Computed values

Q: What does r²SCAN give for ScNi on F-terminated diamond(111)?
A: The areal energy density of the interface is -4.75 J m⁻².

Q: What does r²SCAN give for ZnO (0001) covered by RhPb2?
A: The areal energy density of the interface is 1.01 J m⁻².

Task: estimate the r²SCAN result for F-terminated diamond (111) covered by ZrRuSi.
Answer: areal energy density of the interface -4.05 J m⁻²

Q: What does r²SCAN give for c-BN (110) covered by VNi2?
A: The areal energy density of the interface is 3.46 J m⁻².

Task: estimate the r²SCAN result for ZnO (000-1) covered by Pb.
Answer: areal energy density of the interface 0.58 J m⁻²

Q: What does r²SCAN give for BP (110) covered by WP2?
A: The areal energy density of the interface is 2.16 J m⁻².

Task: estimate the r²SCAN result for 4H-SiC (0001) covered by ZrB2.
Answer: areal energy density of the interface 1.46 J m⁻²

Task: estimate the r²SCAN result for ZnO (0001) covered by AuSn.
Answer: areal energy density of the interface 0.99 J m⁻²